1. C$_{4}$Ta$_{3}$Zr (C2/m): DFT-r2SCAN elastic shear modulus 220 GPa, modulus of elasticity 534 GPa
2. cubic CoSe2 (Pa-3): DFT-r2SCAN elastic shear modulus 55.7 GPa, modulus of elasticity 139 GPa, Poisson ratio (ν) 0.25, calculated density 7.07 g/cm³, bulk modulus B 92.5 GPa, elastic anisotropy index Aᵁ 0.01; vs observed: density = 7.09 g/cm³ (trogtalite, pyrite type, cubic)